First-principles data

When RbInSnAs2 [C2/m] is calculated with r²SCAN+rVV10, the energy above the hull (EAH) is 47 meV/atom, the cohesive energy per atom is 3.00 eV/atom, the ρ is 5.22 g/cm3 and the E_form (SOC) is -0.390 eV/atom.

When CsKSn2O3 [R-3m] is calculated with r²SCAN+rVV10, the energy above the hull (EAH) is 21 meV/atom, the cohesive energy per atom is 4.07 eV/atom, the ρ is 4.60 g/cm3 and the E_form (SOC) is -1.607 eV/atom.

When SrZr(AsO4)2 [P-3m1] is calculated with r2SCAN, the energy above the hull (EAH) is 46 meV/atom, the cohesive energy per atom is 5.34 eV/atom and the ρ is 4.15 g/cm3.

We ran r2SCAN on Na3Mg2SbSe6 [C2/m] and found that its energy above the hull (EAH) is 7 meV/atom, its cohesive energy per atom is 3.10 eV/atom, its ρ is 4.23 g/cm3 and its E_form (SOC) is -1.072 eV/atom.

We ran r²SCAN+rVV10 on K2FeGeTe4 [I-42m] and found that its energy above the hull (EAH) is 20 meV/atom, its cohesive energy per atom is 3.18 eV/atom, its ρ is 4.71 g/cm3 and its E_form (SOC) is -0.573 eV/atom.

We ran r²SCAN+rVV10 on Rb4SnS4 [P-43n] and found that its energy above the hull (EAH) is 0.0 meV/atom, its cohesive energy per atom is 3.37 eV/atom, its ρ is 3.23 g/cm3 and its E_form (SOC) is -1.249 eV/atom.

When Na2Ti2Si2O9 [Pbcn] is calculated with r2SCAN, the energy above the hull (EAH) is 0.0 meV/atom, the cohesive energy per atom is 6.10 eV/atom and the ρ is 3.45 g/cm3. As measured, it has a density of 3.43 g/cm³ (lorenzenite).

We ran r2SCAN on FrRb2SiF7 [P4/mbm] and found that its energy above the hull (EAH) is 0.0 meV/atom, its ρ is 4.76 g/cm3 and its E_form (SOC) is -3.312 eV/atom.

When K6Na14ZnTl18 [Pm-3] is calculated with r2SCAN, the energy above the hull (EAH) is 1 meV/atom, the cohesive energy per atom is 1.70 eV/atom, the ρ is 6.04 g/cm3 and the E_form (SOC) is -0.227 eV/atom.

We ran r²SCAN+rVV10 on KCu2TcBr8 [P-1] and found that its energy above the hull (EAH) is 40 meV/atom, its cohesive energy per atom is 3.03 eV/atom and its ρ is 4.35 g/cm3.

When SrCa2BiP [P4/mmm] is calculated with r²SCAN+rVV10, the energy above the hull (EAH) is 103 meV/atom, the cohesive energy per atom is 3.62 eV/atom, the ρ is 4.06 g/cm3 and the E_form (SOC) is -1.110 eV/atom.

When C5H6N2O4 [P-1] is calculated with r²SCAN+rVV10, the energy above the hull (EAH) is 210 meV/atom, the cohesive energy per atom is 4.85 eV/atom and the ρ is 1.71 g/cm3.

We ran r2SCAN on La(SeO3)F [P-1] and found that its energy above the hull (EAH) is 57 meV/atom, its cohesive energy per atom is 5.18 eV/atom and its ρ is 4.10 g/cm3.

When CaAl2S4 [Fddd] is calculated with r2SCAN, the energy above the hull (EAH) is 0.0 meV/atom, the cohesive energy per atom is 4.65 eV/atom and the ρ is 2.41 g/cm3.

When Zn2Mn2Nb2O9 [P-3c1] is calculated with r²SCAN+U, the energy above the hull (EAH) is 21 meV/atom and the ρ is 5.55 g/cm3.

When C8H12N2NiO4S2 [P21] is calculated with r²SCAN+rVV10, the energy above the hull (EAH) is 196 meV/atom, the cohesive energy per atom is 4.58 eV/atom and the ρ is 1.89 g/cm3.

We ran r2SCAN on BaLaSi4N7 [P63mc] and found that its energy above the hull (EAH) is 88 meV/atom, its cohesive energy per atom is 5.84 eV/atom and its ρ is 4.84 g/cm3.

We ran r²SCAN+rVV10 on AuS3Br [P1] and found that its energy above the hull (EAH) is 86 meV/atom, its cohesive energy per atom is 2.90 eV/atom, its ρ is 4.80 g/cm3 and its E_form (SOC) is 0.018 eV/atom.

We ran r²SCAN+U on Na2Ni(PO4)F [P21/c] and found that its energy above the hull (EAH) is 0.0 meV/atom and its ρ is 3.53 g/cm3.

When TlIrCl6 [R-3m] is calculated with r²SCAN+rVV10, the energy above the hull (EAH) is 113 meV/atom, the cohesive energy per atom is 3.01 eV/atom, the ρ is 4.22 g/cm3 and the E_form (SOC) is -0.779 eV/atom.

When Ra2OAtF [C2/m] is calculated with r²SCAN+rVV10, the energy above the hull (EAH) is 0.0 meV/atom, the ρ is 7.33 g/cm3 and the E_form (SOC) is -2.841 eV/atom.

We ran r2SCAN on Tb2CuB8O16 [P21/c] (remark: 4f levels left out) and found that its energy above the hull (EAH) is 24 meV/atom, its ρ is 4.52 g/cm3 and its net non-4f magnetic moment is 1 μB per formula unit.

When K3YPu2O9 [P-3m1] is calculated with r2SCAN, the energy above the hull (EAH) is 44 meV/atom, the cohesive energy per atom is 5.31 eV/atom, the ρ is 6.00 g/cm3 and the E_form (SOC) is -2.794 eV/atom.

We ran r²SCAN+U on CaTi11O20 [P-1] and found that its energy above the hull (EAH) is 19 meV/atom and its ρ is 4.13 g/cm3.

When Ca(OH)Br [C2/m] is calculated with r²SCAN+rVV10, the energy above the hull (EAH) is 0.0 meV/atom, the cohesive energy per atom is 4.43 eV/atom and the ρ is 3.21 g/cm3.

We ran r2SCAN on LiAg2PSe4 [I-4] and found that its energy above the hull (EAH) is 24 meV/atom, its cohesive energy per atom is 3.00 eV/atom and its ρ is 4.88 g/cm3.

We ran r²SCAN+rVV10 on C12H8AgAsF6N4S [P-1] and found that its energy above the hull (EAH) is 248 meV/atom, its cohesive energy per atom is 4.88 eV/atom and its ρ is 2.48 g/cm3.

When Fe2O(BO3) [Pc] is calculated with r²SCAN+U, the energy above the hull (EAH) is 0.0 meV/atom and the ρ is 4.46 g/cm3.

When Ba4Pb2Zn4B14O31 [P1] is calculated with r2SCAN, the energy above the hull (EAH) is 0.0 meV/atom, the cohesive energy per atom is 6.08 eV/atom, the ρ is 4.56 g/cm3 and the E_form (SOC) is -2.534 eV/atom.

We ran r²SCAN+rVV10 on Ca2(CN2)I2 [C2/m] and found that its energy above the hull (EAH) is 12 meV/atom, its cohesive energy per atom is 4.90 eV/atom, its ρ is 3.50 g/cm3 and its E_form (SOC) is -1.376 eV/atom.

When SrNbO2N [I4cm] is calculated with r2SCAN, the energy above the hull (EAH) is 17 meV/atom, the cohesive energy per atom is 6.28 eV/atom and the ρ is 5.61 g/cm3.

We ran r²SCAN+U on NaFeInF6 [P42nm] and found that its energy above the hull (EAH) is 1 meV/atom and its ρ is 4.23 g/cm3.